At the r²SCAN level, Ba3 Ir4 Sn4 in I-43m, no. 217 shows a colour parameter L* of 72, an a* value of 4, a CIELAB b* of 0.00 and a chroma (C*$_{ab}$) of 4.
According to DD-RSH-CAM, F vacancy in ZnPtF6 in R-3 has a (+1/0) charge transition level above the VBM of 2.91 eV, a (+1/0) charge transition level below the CBM of 4.58 eV, a (0/-1) charge transition level above the VBM of 6.00 eV and a (0/-1) charge transition level below the CBM of 1.49 eV.
At the HSE06 level, Ti on Y's site in YAG (Y3Al5O12) in Ia-3d shows a zero-phonon line (ZPL) for electron capture at q = +1 of 3.53 eV and an average phonon energy for electron capture in charge state +1 of 77 meV.
At the HSE06+D3 level, a nanosheet of S1 Se3 Sn2 in P-1, no. 2 (number of layers: 2) shows an average nearest-neighbor distance of 2.633 Å, a thickness t measured between outermost atomic centres of 9.649 Å and an average layer spacing d$_{avg}$ of 6.488 Å.
At the r2SCAN+rVV10 level, Rb2UAs2S6 in C2/m shows a DOS effective mass m$_d$* of the conduction band of 25 m₀, a N$_C$ (300 K) of 3.1e+21 cm⁻³, an energy distance from the lowest conduction band to the next of 0.00 eV, a hole effective mass of 1.8 m₀, a valence-band density-of-states effective mass of 3.1 m₀ and an effective valence band density of states (300 K) of 1.4e+20 cm⁻³.
At the r²SCAN level, a neutral V$_\text{O}$ center in InGaO$_3$ II shows a vacancy-induced Δμ$_{tot}$ of 0.00 μ_B.
At the r2SCAN with HSE06 band edges level, an Al$_\text{Si}$ center in cubic perovskite SrSiO$_3$ (under the most favorable growth conditions for the defect) (remark: further charges may be stable) shows a formation energy (charge +1, Fermi level at VBM) of 1.36 eV and a formation energy (charge -1, Fermi level at VBM) of 0.86 eV.
According to r2SCAN+U, a (0001)-oriented surface of ilmenite-type NiTiO$_3$ (top layer Ni, then 3 O) has a γ$_{surf}$ of 1.2 J m-2.
According to r²SCAN, Co2 In1 Sc1 in Pmma, no. 51 has a formation enthalpy of -0.3 eV atom⁻¹.
At the r2SCAN with HSE06 band edges level, a Li$_\text{Mg}$ center in La1 Mg1 O6 Sr1 Ta1 in Pc, no. 7 (remark: further charges may be stable) shows an emission bandwidth at 300 K for electron capture by a center of charge 0 of 0.71 eV.
At the r2SCAN+U level, La1 Ni2 O8 Sr3 in Amm2, no. 38 shows a 44 component of the elastic stiffness tensor in Voigt notation of 68.6 GPa, a 55 component of the elastic stiffness tensor in Voigt notation of 68.5 GPa and a 66 component of the elastic stiffness tensor in Voigt notation of 95.6 GPa.
According to r2SCAN+U, Zn2Fe(PO4)2 in P-1 (at 300 K) has a cubic anharmonic force as a percentage of the harmonic force at classical thermal displacements of 15, a percentage of the inverse lifetime of heat-carrying phonons due to four-phonon collisions of 29 and a tunnelling contribution as a percentage of thermal conductivity of 16.
According to r²SCAN, Ca2 Mg1 O6 W1 in P2$_1$/c, no. 14 has an a-axis lattice thermal conductivity at 300 K (r2SCAN, phonon BTE) of 5.05 W m-1 K-1, a BTE-calculated b-direction phonon thermal conductivity κ$_{ph}$ at 300 K in r2SCAN of 4.62 W m-1 K-1, a c-axis lattice thermal conductivity at 300 K from the Boltzmann transport equation with r2SCAN of 5.24 W m-1 K-1, a κ-weighted median phonon MFP (r2SCAN, BTE, 300 K) of 35.0 nm, an isotropic average of the lattice thermal conductivity tensor at 300 K without isotopic disorder (phonon Boltzmann equation, r2SCAN meta-GGA) of 5.07 W m-1 K-1 and a four-phonon (4ph) share of scattering among the phonons responsible for heat transport at 300 K from the Peierls–Boltzmann equation in r2SCAN of 7.5 %.
According to SevenNet-l3i5 (machine-learned potential), Co1 Ge2 Ir1 in Pmc2$_1$, no. 26 has a G$_{VRH}$ of 47.45 GPa, a VRH Young's modulus of 128.9 GPa, a Poisson's ratio (Hill) of 0.359, an isotropic aggregate V$_P$ of 4.355 km s⁻¹, a transverse sound velocity v$_t$ of the polycrystalline aggregate of 2.043 km s⁻¹ and an elastic Debye temperature θ$_D$ of 280.9 K.
According to r²SCAN, CaYSi3 in Cmcm has a colour parameter L* of 76, an a* value of 1, a CIELAB b* of 11 and a chroma (C*$_{ab}$) of 11.
At the r²SCAN level, Cd1 Pb2 Sn1 Te4 in R3m, no. 160 (-1% axial strain in the [0001] direction) shows a V/N of 32 Å³ per atom.